Computed values

Compound & Symmetry & Functional & Result \\
\hline
Zr$_5$Co$_2$Pd & I4/mcm & r²SCAN & hull distance 65 meV/atom; E$_{coh}$ per atom 5.53 eV per atom; DOS(E$_F$) 0.77 per eV per atom; Sommerfeld parameter γ from the bare DOS at E$_F$ 14.48 mJ/(mol K²); density ρ 7.61 g/cc \\
BaLa2In6 & P6/mmm & r²SCAN & hull distance 68 meV/atom; E$_{coh}$ per atom 3.30 eV per atom; DOS(E$_F$) 0.55 per eV per atom; Sommerfeld parameter γ from the bare DOS at E$_F$ 11.79 mJ/(mol K²); density ρ 6.84 g/cc \\
Sr$_3$Zn$_8$In$_3$ & Immm & r²SCAN & hull distance 85 meV/atom; E$_{coh}$ per atom 2.03 eV per atom; DOS(E$_F$) 0.40 per eV per atom; Sommerfeld parameter γ from the bare DOS at E$_F$ 13.3 mJ/(mol K²); density ρ 6.11 g/cc \\
CaRhAs & P2$_1$3 & r²SCAN & hull distance 53 meV/atom; E$_{coh}$ per atom 4.42 eV per atom; DOS(E$_F$) 0.23 per eV per atom; Sommerfeld parameter γ from the bare DOS at E$_F$ 1.59 mJ/(mol K²); density ρ 5.62 g/cc \\
Zr$_6$CoSe$_2$ & P$\bar{6}$2m & r²SCAN & hull distance 12 meV/atom; E$_{coh}$ per atom 5.65 eV per atom; DOS(E$_F$) 0.54 per eV per atom; Sommerfeld parameter γ from the bare DOS at E$_F$ 11.43 mJ/(mol K²); density ρ 7.29 g/cc \\
Y$_2$PdPt$_2$ & P4/mbm & r²SCAN & hull distance 76 meV/atom; E$_{coh}$ per atom 5.87 eV per atom; DOS(E$_F$) 0.42 per eV per atom; Sommerfeld parameter γ from the bare DOS at E$_F$ 5.00 mJ/(mol K²); density ρ 10.78 g/cc; formation energy per atom including spin-orbit coupling -1.091 eV per atom \\
La$_3$Zn$_2$In$_4$ & C2/m & r²SCAN & hull distance 23 meV/atom; E$_{coh}$ per atom 3.30 eV per atom; DOS(E$_F$) 0.56 per eV per atom; Sommerfeld parameter γ from the bare DOS at E$_F$ 11.97 mJ/(mol K²); density ρ 6.89 g/cc \\
MgAgAu$_6$ & P$\bar{6}$m2 & r²SCAN & hull distance 12 meV/atom; E$_{coh}$ per atom 3.36 eV per atom; DOS(E$_F$) 0.32 per eV per atom; Sommerfeld parameter γ from the bare DOS at E$_F$ 6.00 mJ/(mol K²); density ρ 15.68 g/cc; formation energy per atom including spin-orbit coupling -0.225 eV per atom \\
MgCu$_4$Ga & F$\bar{4}$3m & r²SCAN & hull distance 72 meV/atom; E$_{coh}$ per atom 3.44 eV per atom; DOS(E$_F$) 0.44 per eV per atom; Sommerfeld parameter γ from the bare DOS at E$_F$ 6.24 mJ/(mol K²); density ρ 7.19 g/cc \\
Ba3LaSe4 & Cmmm & r2SCAN+rVV10 & hull distance 32 meV/atom; E$_{coh}$ per atom 5.05 eV per atom; DOS(E$_F$) 0.28 per eV per atom; Sommerfeld parameter γ from the bare DOS at E$_F$ 5.28 mJ/(mol K²); density ρ 5.37 g/cc \\
Sr$_2$PdSi$_3$ & Fmmm & r²SCAN & hull distance 0.0 meV/atom; E$_{coh}$ per atom 4.32 eV per atom; DOS(E$_F$) 0.35 per eV per atom; Sommerfeld parameter γ from the bare DOS at E$_F$ 4.98 mJ/(mol K²); density ρ 4.38 g/cc \\
Al$_{23}$B$_{50}$ & P$\bar{1}$ & r²SCAN & hull distance 0.0 meV/atom; E$_{coh}$ per atom 5.44 eV per atom; DOS(E$_F$) 0.09 per eV per atom; Sommerfeld parameter γ from the bare DOS at E$_F$ 15.3 mJ/(mol K²); density ρ 3.09 g/cc \\
K8AlSb4 & Fd-3m & r2SCAN+rVV10 & hull distance 29 meV/atom; E$_{coh}$ per atom 2.26 eV per atom; DOS(E$_F$) 1.04 per eV per atom; Sommerfeld parameter γ from the bare DOS at E$_F$ 32.0 mJ/(mol K²); density ρ 2.65 g/cc; formation energy per atom including spin-orbit coupling -0.552 eV per atom \\
RhGeSb & P2$_1$/c & r²SCAN & hull distance 89 meV/atom; E$_{coh}$ per atom 4.31 eV per atom; DOS(E$_F$) 0.47 per eV per atom; Sommerfeld parameter γ from the bare DOS at E$_F$ 3.30 mJ/(mol K²); density ρ 8.26 g/cc; formation energy per atom including spin-orbit coupling -0.354 eV per atom \\
Sc$_2$NiZn & P4/mmm & r²SCAN & hull distance 30 meV/atom; E$_{coh}$ per atom 3.95 eV per atom; DOS(E$_F$) 0.68 per eV per atom; Sommerfeld parameter γ from the bare DOS at E$_F$ 6.40 mJ/(mol K²); density ρ 5.24 g/cc \\
Ir$_2$MnAl & P4/mmm & r²SCAN & hull distance 26 meV/atom; E$_{coh}$ per atom 6.01 eV per atom; DOS(E$_F$) 0.41 per eV per atom; Sommerfeld parameter γ from the bare DOS at E$_F$ 3.92 mJ/(mol K²); density ρ 14.1 g/cc; formation energy per atom including spin-orbit coupling -0.719 eV per atom \\
Ti$_4$IrCu & P4/mmm & r²SCAN & hull distance 29 meV/atom; E$_{coh}$ per atom 5.39 eV per atom; DOS(E$_F$) 0.46 per eV per atom; Sommerfeld parameter γ from the bare DOS at E$_F$ 6.54 mJ/(mol K²); density ρ 8.07 g/cc; formation energy per atom including spin-orbit coupling -0.426 eV per atom \\
Sc$_4$GeTe$_3$ & Cmmm & r²SCAN & hull distance 15 meV/atom; E$_{coh}$ per atom 4.62 eV per atom; DOS(E$_F$) 0.49 per eV per atom; Sommerfeld parameter γ from the bare DOS at E$_F$ 9.28 mJ/(mol K²); density ρ 5.39 g/cc; formation energy per atom including spin-orbit coupling -1.261 eV per atom \\
Pd2Se3 & Pbcn & r²SCAN & hull distance 62 meV/atom; E$_{coh}$ per atom 3.45 eV per atom; DOS(E$_F$) 0.49 per eV per atom; Sommerfeld parameter γ from the bare DOS at E$_F$ 5.75 mJ/(mol K²); density ρ 7.56 g/cc \\
Sc$_6$PtSe$_2$ & P$\bar{6}$2m & r²SCAN & hull distance 101 meV/atom; E$_{coh}$ per atom 4.94 eV per atom; DOS(E$_F$) 1.01 per eV per atom; Sommerfeld parameter γ from the bare DOS at E$_F$ 21.51 mJ/(mol K²); density ρ 5.69 g/cc; formation energy per atom including spin-orbit coupling -1.068 eV per atom \\
MnAu$_2$Zn$_8$ & Immm & r²SCAN & hull distance 27 meV/atom; E$_{coh}$ per atom 2.12 eV per atom; DOS(E$_F$) 0.28 per eV per atom; Sommerfeld parameter γ from the bare DOS at E$_F$ 7.3 mJ/(mol K²); density ρ 9.73 g/cc; formation energy per atom including spin-orbit coupling -0.146 eV per atom \\
Pd2PtTe2 & Ibam & r²SCAN & hull distance 78 meV/atom; E$_{coh}$ per atom 3.97 eV per atom; DOS(E$_F$) 0.66 per eV per atom; Sommerfeld parameter γ from the bare DOS at E$_F$ 7.75 mJ/(mol K²); density ρ 10.97 g/cc; formation energy per atom including spin-orbit coupling -0.266 eV per atom \\
Ni$_5$Ga$_2$Te$_4$ & P$\bar{3}$m1 & r2SCAN+rVV10 & hull distance 74 meV/atom; E$_{coh}$ per atom 3.93 eV per atom; DOS(E$_F$) 0.50 per eV per atom; Sommerfeld parameter γ from the bare DOS at E$_F$ 13.1 mJ/(mol K²); density ρ 8.07 g/cc; formation energy per atom including spin-orbit coupling -0.236 eV per atom \\
ScPd2InGa2 & P-3m1 & r²SCAN & hull distance 92 meV/atom; E$_{coh}$ per atom 4.02 eV per atom; DOS(E$_F$) 0.47 per eV per atom; Sommerfeld parameter γ from the bare DOS at E$_F$ 6.66 mJ/(mol K²); density ρ 8.21 g/cc \\